Within r²SCAN+rVV10, C9H16ClCuNO8 (P-1) is found to have an E_hull of 144 meV/atom, an atomisation energy per atom of 4.51 eV atom⁻¹ and a density ρ of 1.78 g/cm³.

C14H13N2O6V (P-1) was studied in r²SCAN+rVV10, where its E_hull equals 282 meV/atom, its atomisation energy per atom equals 5.10 eV atom⁻¹ and its density ρ equals 1.74 g/cm³.